Within DFT-r2SCAN, Gd3Sc3IrPd2 (P-62m, hexagonal) is found to have a unit cell volume (Z = 1) of 206.1 Å³.